{"compound": "Ag2Te2S5", "space_group": "Ima2", "method": "r²SCAN+rVV10", "average Bader volume of Ag [Å3]": 22.0, "average Bader volume of Te [Å3]": 23.5, "average Bader volume of S [Å3]": 26.2}
{"compound": "Au(001) on SnO2(110) (rutile structure)", "method": "r²SCAN+rVV10", "remark": "this method failed a lab check: a work of adhesion's change between two substrates", "interfacial cleavage energy [J/m2]": 1.18, "work of adhesion (capped at twice the metal surface energy) [J/m2]": 1.18, "equilibrium contact angle [°]": 99}
{"compound": "Na4CsH5", "space_group": "R-3m", "method": "r2SCAN meta-GGA", "conduction-band effective mass [mₑ]": 0.55}
{"compound": "Sr₂Co₂Si₂C", "space_group": "C2/m", "method": "r2SCAN meta-GGA", "EFG Vzz (Sr) [×10²¹ V/m²]": 2.30, "EFG asymmetry parameter η at the Sr site": 0.02, "absolute value of eQV_zz/h at the strontium nucleus [MHz]": 16.9, "highest Sr NQR frequency [MHz]": 2.82, "EFG Vzz (Co) [×10²¹ V/m²]": 2.99, "EFG asymmetry parameter η at the Co site": 0.78}
{"compound": "CuMg₂(PO₄)₂", "space_group": "P-1", "method": "r2SCAN meta-GGA", "elastic tensor component C44 [GPa]": 58.9, "elastic tensor component C55 [GPa]": 45.1, "elastic tensor component C66 [GPa]": 64.6, "elastic tensor component C14 [GPa]": -20.2, "elastic tensor component C15 [GPa]": 26.3, "elastic tensor component C16 [GPa]": -4.1}
{"compound": "NbS", "space_group": "P-6m2", "method": "RPA@r²SCAN", "remark": "doubtful: it includes the strain energy of another functional's geometry", "ΔHf [eV per atom]": -1.12}
{"compound": "La₂CuZn", "space_group": "Pmm2", "method": "PET-OMat-S (machine-learned potential)", "V/N [Å^3/atom]": 25.2}
{"compound": "dolomite CaMg(CO₃)₂", "space_group": "R-3", "system": "point defect Oᵢ", "method": "r²SCAN with HSE06 band edges", "remark": "further charges may be stable", "ε(+/2+) − Ev [eV]": 0.09, "Ec − ε(+/2+) [eV]": 7.12, "ε(0/+) − Ev [eV]": 0.94, "Ec − ε(0/+) [eV]": 6.27, "ε(2-/0) − Ev [eV]": 2.97, "Ec − ε(2-/0) [eV]": 4.24}